Crystal, Space group, Method, Result
Al₅AuS₈, F4̄3m, hybrid DFT (HSE06), electronic permittivity 6.25; refractive index 2.50; birefringence 0.000; reflectance below the gap 0.184; electronic polarisability 39.1 Å³ per formula unit
LiZnSb, F-43m, DFT (r2SCAN), electronic permittivity 12.5; ionic permittivity 5.70; refractive index 3.53; birefringence 0.000; reflectance below the gap 0.312; electronic polarisability 12.1 Å³ per formula unit
CaFeOSe, Pnma, hybrid DFT (HSE06), electronic permittivity 4.91; refractive index 2.22; birefringence 0.136; reflectance below the gap 0.143; electronic polarisability 10.1 Å³ per formula unit
Ba7Pt(BO3)6, R-3, hybrid DFT (HSE06), electronic permittivity 3.25; refractive index 1.80; birefringence 0.018; reflectance below the gap 0.082; electronic polarisability 48.1 Å³ per formula unit
KO₈V₃, P2₁/m, DFT (r2SCAN), electronic permittivity 4.22; ionic permittivity 13.2; refractive index 2.05; birefringence 0.457; reflectance below the gap 0.119; electronic polarisability 19.8 Å³ per formula unit
Ag2Cu2TeO6, C2/m, hybrid DFT (HSE06), electronic permittivity 4.05; refractive index 2.01; birefringence 0.156; reflectance below the gap 0.113; electronic polarisability 18.2 Å³ per formula unit
CuZrF₆·4H₂O, P2₁/c, r²SCAN+rVV10 and HSE06, electronic permittivity 2.17; ionic permittivity 4.25; refractive index 1.47; birefringence 0.045; reflectance below the gap 0.037; electronic polarisability 13.1 Å³ per formula unit
Sn3F8, P21/c, r²SCAN and r²SCAN+rVV10, electronic permittivity 2.96; ionic permittivity 12.3; refractive index 1.72; birefringence 0.075; reflectance below the gap 0.070; electronic polarisability 15.5 Å³ per formula unit